Simulation summary

| Compound | Space group | experiment | Functional | Result |
|---|---|---|---|---|
| NaCl-type lanthanum monotelluride | - | density = 6.68 g/cm³ (cubic, theoretical density) | PBE | density 6.49 g/cc; cohesive energy Ec 4.92 eV atom⁻¹; Fermi-level density of states 0.77 per eV per atom |
| Tl2CdI2Cl2 | I4/mmm | - | r2SCAN | density 5.87 g/cc; energy relative to competing phases 7 meV per atom; cohesive energy Ec 2.50 eV atom⁻¹ |
| Pt2NiZr | No. 63 | - | r2SCAN | density 14.72 g/cc; energy relative to competing phases -21 meV per atom; cohesive energy Ec 6.36 eV atom⁻¹; Fermi-level density of states 0.13 per eV per atom |
| VMnLa2O6 | No. 14 | - | PBE | density 6.38 g/cc; energy relative to competing phases 95 meV per atom; cohesive energy Ec 6.39 eV atom⁻¹ |
| lithium tetraiodoaluminate (LiAlI4) | No. 82 | - | LDA | density 4.25 g/cc |
| Zn3Cs2N2S | No. 2 | - | r2SCAN | density 4.26 g/cc; cohesive energy Ec 2.69 eV atom⁻¹ |
| Ba4Te3Se | No. 221 | - | PBEsol | density 5.209 g/cc; mean NN distance 3.428 Å; unit-cell edge length a 6.856 Å; mean separation ⟨d⟩ between selenium and its 6 closest neighbors 3.428 Å; mean separation ⟨d⟩ between tellurium and its 6 closest neighbors 3.428 Å |
| Mg3La | No. 221 | - | r2SCAN | density 3.11 g/cc; energy relative to competing phases 125 meV per atom; cohesive energy Ec 2.29 eV atom⁻¹; Fermi-level density of states 1.13 per eV per atom |
| ZrCu2Cl6 | No. 148 | - | r2SCAN+D4 | density 3.46 g/cc; energy relative to competing phases 18 meV per atom |
| InSr3 | No. 225 | - | r2SCAN | density 3.92 g/cc; cohesive energy Ec 2.13 eV atom⁻¹; Fermi-level density of states 0.68 per eV per atom |
| Ta2PbCs2O7 | No. 44 | - | r2SCAN | density 7.95 g/cc; cohesive energy Ec 5.90 eV atom⁻¹ |
| Be2Pd3Sr | No. 191 | - | r2SCAN | density 7.51 g/cc; energy relative to competing phases -18 meV per atom; Fermi-level density of states 0.29 per eV per atom |
| Zn2PN3 | No. 36 | - | r2SCAN | density 5.40 g/cc; energy relative to competing phases -202 meV per atom; cohesive energy Ec 4.00 eV atom⁻¹ |
| NpCoBa2O6 | No. 225 | - | r2SCAN | density 7.69 g/cc; energy relative to competing phases -27 meV per atom; cohesive energy Ec 5.89 eV atom⁻¹ |
| HfCuKSe3 | No. 11 | - | r2SCAN | density 5.75 g/cc; cohesive energy Ec 4.42 eV atom⁻¹ |
| SrSi | Pnma | SrSi (CrB type (CaSi isotype), Cmcm): density = 3.47 g/cm³ (single crystal, X-ray density) | r2SCAN | density 3.48 g/cc; energy relative to competing phases 9 meV per atom; cohesive energy Ec 3.77 eV atom⁻¹; Fermi-level density of states 0.21 per eV per atom |
| VSO5H | No. 15 | - | PBE | density 3.01 g/cc; energy relative to competing phases 53 meV per atom; cohesive energy Ec 4.84 eV atom⁻¹; Fermi-level density of states 0.29 per eV per atom |
| B2 ScMg | No. 221 | a = 3.597 Å (CsCl type, 298 K) | PBEsol | density 2.543 g/cc; mean NN distance 3.085 Å; unit-cell edge length a 3.563 Å; average distance from the Sc site to its 8 nearest neighbors 3.085 Å |
| Sc3Cu2CsTe6 | No. 12 | - | r2SCAN | density 5.41 g/cc; energy relative to competing phases -16 meV per atom; cohesive energy Ec 4.00 eV atom⁻¹ |
| ThSe | P4/nmm | ThSe (NaCl type, Fm-3m): density = 10.16 g/cm³ (X-ray density, X-ray diffraction) | r2SCAN+rVV10 | density 9.92 g/cc; cohesive energy Ec 6.28 eV atom⁻¹; Fermi-level density of states 0.625 per eV per atom |
| UOF2 | No. 63 | - | r2SCAN | density 9.81 g/cc; cohesive energy Ec 6.38 eV atom⁻¹ |
| SnS4 | No. 2 | - | r2SCAN+rVV10 | density 3.31 g/cc; energy relative to competing phases 21 meV per atom; cohesive energy Ec 3.45 eV atom⁻¹ |
| IrPbCa2O6 | No. 146 | - | r2SCAN | density 7.07 g/cc; energy relative to competing phases 40 meV per atom; cohesive energy Ec 5.04 eV atom⁻¹ |
| Sr2AsCl | No. 15 | - | r2SCAN | density 3.81 g/cc; energy relative to competing phases -28 meV per atom |